Calculated properties

At the r2SCAN meta-GGA level, the (100) surface of Cu2Sb-type MnAlGe (P4/nmm) (ending in MnAlGe over MnAlGe) shows an outward relaxation of surface Mn atoms relative to the slab center of 0.05 angstrom, an outward relaxation of surface Al atoms relative to the slab center of -0.02 angstrom and an outward relaxation of surface Ge atoms relative to the slab center of 0.18 angstrom.
At the r2SCAN meta-GGA level, the (001) intermetallic TiAu surface (P4/mmm, No. 123) (terminated by half a layer of Au over Ti) shows an outward relaxation of surface Au atoms relative to the slab center of -0.21 angstrom.
According to r2SCAN meta-GGA, the (010) surface plane of YCrB₄ (yttrium chromium boride) (Pbam, No. 55) (terminated by 2 B over Y) has an outward relaxation of surface B atoms relative to the slab center of -0.13 angstrom.
At the r2SCAN meta-GGA level, the (100) surface of KNb3O8 (Cmcm) (ending in KNb3O8 over KNb3O8) shows an outward relaxation of surface K atoms relative to the slab center of -0.26 angstrom and an outward relaxation of surface Nb atoms relative to the slab center of 0.00 angstrom.
At the r2SCAN meta-GGA level, the (001) surface of TiFeP (Pnma) (ending in Ti over P) shows an outward relaxation of surface Ti atoms relative to the slab center of -0.11 angstrom.
According to r2SCAN meta-GGA, the (101) surface plane of Pt₅ZnP (platinum zinc phosphide) (P4/mmm, No. 123) (terminated by half a layer of Pt over Pt and Pt) has an outward relaxation of surface Pt atoms relative to the slab center of -0.28 angstrom.
According to r2SCAN+rVV10, the (001) surface plane of CuCd₂GaSe₄ (copper cadmium gallium selenide) (I-42m, No. 121) (terminated by half a layer of Cd over 2 Se) has an outward relaxation of surface Cd atoms relative to the slab center of -1.32 angstrom.
According to r2SCAN meta-GGA, the (021) intermetallic W₅Mo surface (Cmmm, No. 65) (terminated by half a layer of Mo over W) has an outward relaxation of surface Mo atoms relative to the slab center of -0.22 angstrom.
At the r2SCAN meta-GGA level, the (001) surface of Pt5P2 (C2/c) (ending in Pt over Pt and P) shows an outward relaxation of surface Pt atoms relative to the slab center of -0.25 angstrom.
According to r2SCAN+rVV10, the (10-11) surface of NaHoSe2 (R-3m) (ending in half a plane of Na over Se) has an outward relaxation of surface Na atoms relative to the slab center of -0.22 angstrom.
At the r2SCAN meta-GGA level, the (100) surface of LaMnSi2 (Cmcm) (ending in LaMnSi2 over LaMnSi2) shows an outward relaxation of surface La atoms relative to the slab center of -0.07 angstrom and an outward relaxation of surface Mn atoms relative to the slab center of -0.23 angstrom.
According to r2SCAN+rVV10, the (110) inverse perovskite InLa₃O surface (terminated by half a layer of La over LaInO) has an outward relaxation of surface La atoms relative to the slab center of -0.16 angstrom.